First-principles data

Re2FeCu (space group Pmm2) | MACE-MPA-0 (machine-learned potential) | unit cell volume (Z = 1) 53.43 Å³ | volume per atom 13.36 Å³
Zn₂Si (space group Fm3̄m) | PET-OMAD-S (machine-learned potential) | volume of the unit cell (12 atoms) 196.7 Å³ | volume per atom 16.39 Å³
UTh₂O₆ (space group Immm) | r²SCAN | volume of the conventional unit cell 257.8 Å³ | number of formula units Z 2
yttrium dialuminide (space group Fd3̄m) | PET-MAD-S 1.6 (machine-learned potential) | cell volume 486.7 Å³ | number of formula units Z 8
Ni₂YLaSi₂ (space group P3̄m1) | r²SCAN | unit cell volume (Z = 1) 115.8 Å³
aragonite-type lead carbonate | MACE-MPA-0 (machine-learned potential) | unit-cell volume 287.2 Å³ | number of atoms in the cell 20
SmCsO₂ (space group P6₃/mmc) | r²SCAN | unit cell volume 156.2 Å³ | number of atoms in the cell 8 | volume per atom 19.53 Å³
defect chalcopyrite zinc indium telluride | r2SCAN+rVV10 | cell volume (Z = 2) 470.1 Å³
TaPa₂LiO₈ (space group C222₁) | r²SCAN | unit cell volume 660.5 Å³ | number of formula units Z 4 | volume per atom 13.76 Å³
CuLi₃O₂ (space group R3̄m) | r²SCAN | cell volume V (hexagonal axes, Z = 3) 166.3 Å³
BiSn₂Au (space group P4/mmm) | GGA-PBEsol | unit-cell volume 99.10 Å³ | number of atoms in the cell 4 | volume per atom 24.78 Å³
Al₅Co₂ (space group P6₃/mmc) | revPBE+D3 | unit-cell volume (Z = 4) 367.1 Å³